Computed values

Cd<sub>3</sub>MnS<sub>2</sub>Se<sub>2</sub> [C2/m, monoclinic] by vdW-DF2 → unit cell volume 375.3 Å³, number of formula units Z 2, volume per atom 23.46 Å³
PbSiO<sub>4</sub> [F-43m, cubic] by SevenNet-l3i5 (machine-learned potential) → unit cell volume 602.2 Å³, number of formula units Z 4
Fe<sub>3</sub>Se<sub>4</sub> (triiron tetraselenide) [C2/m, monoclinic] by r²SCAN → volume of the unit cell 287.8 Å³, number of atoms in the cell 14
Fe<sub>4</sub>O<sub>5</sub> [Cmcm, orthorhombic] by vdW-DF3-opt2 → unit-cell volume (Z = 4) 346.3 Å³
Hf<sub>5</sub>C<sub>4</sub>N [Immm, orthorhombic] by HISS → unit cell volume 245.0 Å³, number of atoms in the cell 20
Pt<sub>3</sub>Sn<sub>4</sub>Se<sub>4</sub> [P1, triclinic] by r²SCAN → unit cell volume (Z = 4) 1002 Å³, volume per atom 22.78 Å³
AgBiS<sub>2</sub> (silver bismuth sulfide) [R-3m, rhombohedral] by LDA → volume of the conventional unit cell (hexagonal axes) 250.3 Å³, number of formula units Z 3
RuNiIr [I4mm, tetragonal] by r2SCAN+rVV10 → cell volume V (6 atoms) 76.35 Å³
PtCu<sub>5</sub> [Cmmm, orthorhombic] by r²SCAN → unit cell volume (Z = 2) 146.4 Å³, volume per atom 12.20 Å³
Rb<sub>3</sub>HgZn<sub>2</sub>F<sub>9</sub> [P-3m1, trigonal] by r²SCAN → unit-cell volume 228.8 Å³, number of formula units Z 1
Ba<sub>2</sub>Pd<sub>3</sub>O<sub>5</sub> [Cmmm, orthorhombic] by PET-OMat-S (machine-learned potential) → cell volume (20 atoms) 332.5 Å³
C12H18BaN8O10 [C2] by r2SCAN+rVV10 → unit cell volume 908.5 Å³, number of atoms in the cell 98
Ta<sub>8</sub>Ge<sub>3</sub>C [P422, tetragonal] by r2SCAN+rVV10 → cell volume (12 atoms) 188.2 Å³
ilmenite-type zinc metastannate [R-3, rhombohedral] by GGA-PBEsol → unit-cell volume (hexagonal axes, 30 atoms) 341.2 Å³
Ba2CuO2Se [P4/mmm] by SevenNet-0 (machine-learned potential) → cell volume (6 atoms) 125.8 Å³, volume per atom 20.96 Å³
CuAlS<sub>2</sub> (copper aluminum disulfide) [P6<sub>3</sub>/mmc, hexagonal] by GGA-PBE → unit cell volume (Z = 2) 152.1 Å³